Calculations on BaMg₂Bi₂ [P3̄m1] with r²SCAN+rVV10 (remark: with a line 78% as strong at 208 cm⁻¹) yield a wavenumber of the most intense Raman band in the region above 50 cm⁻¹ of 54 cm-1.